[PET-MAD-S 1.6 (machine-learned potential)] Hf3ZrRe8 [P3m1, no. 156]: volume = 17.1 Å³/atom
[r2SCAN meta-GGA] Si3GeO8 [C2, no. 5]: volume = 14.4 Å³/atom
[SevenNet-0 (machine-learned potential)] CaSb2RuO6 [R3, no. 146], uniaxially strained by -3% along [0001]: volume = 14.2 Å³/atom
[r2SCAN meta-GGA] Ti3Co [Pnma, no. 62]: volume = 15.4 Å³/atom
[r2SCAN+rVV10] SbSe2 [Cm, no. 8]: volume = 27.9 Å³/atom
[r2SCAN meta-GGA] BaCa2Au3 [Cmmm, no. 65]: volume = 26.1 Å³/atom
[r2SCAN+rVV10] ZnBe3Se4 [P-4m2, no. 115]: volume = 18.3 Å³/atom
[HSE06 hybrid DFT] Cs2NbF4 [I4/mmm, no. 139] (remark: doubtful: this method may have relaxed the cell to another structure than the given one): volume = 20.7 Å³/atom
[r2SCAN meta-GGA] Ti3Mo2N5 [R-3m, no. 166]: volume = 9.7 Å³/atom
[r2SCAN meta-GGA] Pd6InAl [P4/mmm]: volume = 15.3 Å³/atom
[r2SCAN meta-GGA] Mg2InVN4 [Pmn21, no. 31]: volume = 12.8 Å³/atom
[mBEEF] Pd2AuCoSn4 [P-3m1, no. 164]: volume = 19.4 Å³/atom